PBEsol predicts that a Zn dopant on a Fe site (next to 12 Ni) in MnFe3Ni8 [C2] (1 in 12) has an average DOS within approximately ±0.4 eV of the Fermi level of 0.979 states/eV per atom, a spin polarisation in the vicinity of the Fermi level of -35.58 %, a total spin magnetic moment of the cell of 61.74 μ_B and a highest spin magnetic moment among all atomic sites of 3.130 μ_B.
LDA gives As substituting for Ge in IrRhGe4 [Fddd] (1 in 16) an average DOS within approximately ±0.4 eV of the Fermi level of 0.375 states/eV per atom.
LDA gives ordered Ti2Sn0.5Ge0.5AsTe2 [I-42m] (at 3 GPa) an average DOS within approximately ±0.4 eV of the Fermi level of 0.492 states/eV per atom.
PBEsol gives MnCo3Al2 [P4/mmm] an average DOS within approximately ±0.4 eV of the Fermi level of 0.600 states/eV per atom, a spin polarisation in the vicinity of the Fermi level of 58.93 % and a highest spin magnetic moment among all atomic sites of 2.583 μ_B.
HSE06 predicts that a Pb dopant on an In site in La3RhIn3Si2 [P31m] (1 in 9) has an average DOS within approximately ±0.4 eV of the Fermi level of 0.344 states/eV per atom.
BEEF-vdW gives SrIrZnCd [Cm] an average DOS within approximately ±0.4 eV of the Fermi level of 0.511 states/eV per atom and a mixing enthalpy with respect to R3m SrIrZn2 and R3m SrIrCd2 of 62.35 meV per atom.
PBEsol predicts that AgNi2Au2Sn [Imm2] has an average DOS within approximately ±0.4 eV of the Fermi level of 0.777 states/eV per atom and a highest Γ-point phonon frequency of the simulation cell of 291.2 cm⁻¹.
PBEsol predicts that a neutral Ni vacancy defect in Co6PtNi2Al3 [C2/m] (24-atom cell) has an average DOS within approximately ±0.4 eV of the Fermi level of 1.198 states/eV per atom, a spin polarisation in the vicinity of the Fermi level of -54.63 %, a total spin magnetic moment of the cell of 16.15 μ_B and a highest spin magnetic moment among all atomic sites of 1.322 μ_B.